{"formula": "RhSbTe", "sg": "P2_13, no. 198", "xc": "r²SCAN", "electronic contribution to the dielectric constant": 23.2, "ionic dielectric constant ε_ion": 6.31, "RI": 4.81, "birefringence magnitude": 0.000, "reflectance in the transparent region below the gap": 0.430, "electronic polarizability [Å³ per formula unit]": 14.1}
{"formula": "FeSr2O2F2", "sg": "I4/mmm, no. 139", "xc": "HSE03", "average volume per atom [Å³/atom]": 14.9}
{"formula": "AuCa2N", "sg": "Cmcm, no. 63", "xc": "HSE06+SOC", "Sc (undoped, 300 K) [uV/K]": -40}
{"formula": "orthorhombic ZnSiN2", "sg": "Pna21", "xc": "r²SCAN", "mean Zn on-site force constant [N/m]": 166, "mean Si on-site force constant [N/m]": 552, "mean N on-site force constant [N/m]": 378}